First-principles data

DFT-r2SCAN gives intermetallic V$_5$RhPd$_4$ in #123 a largest spin moment within a sphere of 1.37 μB.